First-principles data

We ran DFT (r2SCAN) on BaIn4Zn (No. 63) and found that its conventional cell volume (Z = 4) is 649.1 Å³.
When AlHf5 (No. 189) is calculated with DFT (r2SCAN), the unit cell volume is 126.3 Å³ and the number of atoms in the cell is 6.
When Ga10MgMo5Zn4 (No. 87) is calculated with DFT (r2SCAN), the volume of the unit cell is 590.0 Å³, the number of atoms in the cell is 40 and the volume per atom is 14.75 Å³.
We ran DFT (r2SCAN) on InPb2Tl (No. 123) and found that its unit cell volume (4 atoms) is 119.0 Å³.
When Cd8SeTe7 (No. 25) is calculated with DFT (r2SCAN) (remark: doubtful: two programs disagree under PBEsol), the volume of the conventional unit cell is 550.6 Å³, the number of formula units Z is 1 and the volume per atom is 34.41 Å³.
When InGaSbAs (Cm) is calculated with SevenNet-l3i5 (machine-learned potential), the volume of the unit cell (16 atoms) is 477.2 Å³.
We ran DFT (PBEsol) on As3Cd2Ge2P (No. 5) and found that its cell volume is 387.8 Å³ and its number of formula units Z is 2.
When FeTaO4 (P21/c) is calculated with PET-OMat-S (machine-learned potential) (remark: not the ground state), the cell volume V (12 atoms) is 138.2 Å³.
When PdIn3 (I4/mmm) is calculated with DFT (PBEsol), the volume of the conventional unit cell is 163.3 Å³, the number of atoms in the cell is 8 and the volume per atom is 20.42 Å³.
When FrLuTe2 (No. 194) is calculated with hybrid DFT (HSE06), the cell volume is 314.3 Å³ and the number of atoms in the cell is 8.
We ran Stillinger-Weber (force field) on Hg8S3SeTe4 (No. 156) and found that its unit-cell volume is 471.5 Å³, its number of formula units Z is 1 and its volume per atom is 29.47 Å³.
We ran PET-OMAD-S (machine-learned potential) on Ca5Mg (No. 187) and found that its unit cell volume is 226.1 Å³ and its number of formula units Z is 1.
We ran SevenNet-0 (machine-learned potential) on Cu8P (No. 139) and found that its unit cell volume (18 atoms) is 213.1 Å³.
We ran DFT (PBEsol) on cubic aluminum arsenide and found that its volume of the conventional unit cell is 183.2 Å³, its number of atoms in the cell is 8 and its volume per atom is 22.90 Å³.
We ran DFT (r2SCAN) on AsPdY (No. 187) and found that its volume of the conventional unit cell (3 atoms) is 60.61 Å³ and its volume per atom is 20.20 Å³.
When ordered Mg0.75Zn0.25O (No. 123) is calculated with DFT (r2SCAN), the cell volume V is 75.02 Å³ and the number of atoms in the cell is 8.